Calculated properties

At the r²SCAN level, ScCu4Zn4 (I4/mmm) shows a real dielectric function ε1(633 nm) of -13 and an imaginary part of the dielectric constant at a wavelength of 633 nm of 19.
According to r²SCAN, Ca2Ge2Si (C2/m) has a real dielectric function ε1(633 nm) of 7.0 and an imaginary part of the dielectric constant at a wavelength of 633 nm of 13.
According to r²SCAN, Y3AgGa3 (C2/m) has a real dielectric function ε1(633 nm) of -2.6 and an imaginary part of the dielectric constant at a wavelength of 633 nm of 14.
According to r2SCAN+rVV10, wurtzite-stannite Ag2HgSnSe4 has a real dielectric function ε1(633 nm) of 9.1 and an imaginary part of the dielectric constant at a wavelength of 633 nm of 3.7.
At the r²SCAN level, Ag5Zn3 (Cmmm) shows a real dielectric function ε1(633 nm) of -15 and an imaginary part of the dielectric constant at a wavelength of 633 nm of 5.5.
According to r²SCAN, Mg3PtAl3Ge2 (P-62m) has a real dielectric function ε1(633 nm) of 17 and an imaginary part of the dielectric constant at a wavelength of 633 nm of 28.
At the r2SCAN+rVV10 level, Pd2TeSe3 (C2/m) shows a real dielectric function ε1(633 nm) of -14 and an imaginary part of the dielectric constant at a wavelength of 633 nm of 28.
At the r²SCAN level, Sc2NiPdGa4 (Amm2) shows a real dielectric function ε1(633 nm) of -0.93 and an imaginary part of the dielectric constant at a wavelength of 633 nm of 20.
According to r²SCAN, Ta2V3Cu (P63/mmc) has a real dielectric function ε1(633 nm) of -0.08 and an imaginary part of the dielectric constant at a wavelength of 633 nm of 23.
At the r²SCAN level, RhIrPt2 (P4/nmm) shows a real dielectric function ε1(633 nm) of -28 and an imaginary part of the dielectric constant at a wavelength of 633 nm of 29.
According to r²SCAN, Cu5GaP (P4/mmm) has a real dielectric function ε1(633 nm) of -4.3 and an imaginary part of the dielectric constant at a wavelength of 633 nm of 10.
According to r²SCAN, Ti3Pd4Sn2 (P-3m1) has a real dielectric function ε1(633 nm) of 3.7 and an imaginary part of the dielectric constant at a wavelength of 633 nm of 18.
According to r²SCAN, Gd2Ni7 (R-3m) has a real dielectric function ε1(633 nm) of -6.0 and an imaginary part of the dielectric constant at a wavelength of 633 nm of 25.
According to r²SCAN, Hf2PdSi2 (P4/mbm) has a real dielectric function ε1(633 nm) of 3.4 and an imaginary part of the dielectric constant at a wavelength of 633 nm of 19.
According to r²SCAN, Ca2Ni3B6 (Cmmm) has a real dielectric function ε1(633 nm) of -4.0 and an imaginary part of the dielectric constant at a wavelength of 633 nm of 17.
According to r²SCAN, Pt2GaBi (P21/m) has a real dielectric function ε1(633 nm) of -9.9 and an imaginary part of the dielectric constant at a wavelength of 633 nm of 18.